Simulation summary

1. Cu2RhAl3 [Cmmm, no. 65]: PBEsol+DMFT electronic specific-heat coefficient γ 3.144 mJ/(mol K²)
2. CrMoPAs3 [Cm, no. 8]: PBEsol+DMFT electronic specific-heat coefficient γ 7.152 mJ/(mol K²)
3. SrNi2In2 [C2/m, no. 12], (001) facet, film 9.6 angstroms in thickness: PBEsol+DMFT electronic specific-heat coefficient γ 12.060 mJ/(mol K²)
4. FeB-type TiSi [Pnma]: PBEsol+DMFT electronic specific-heat coefficient γ 1.338 mJ/(mol K²)